foordite SnNb2O6 by r²SCAN, with a core hole -> mean O 1s binding energy with a core hole 529.09 eV, range of the O 1s binding energies over the sites 0.06 eV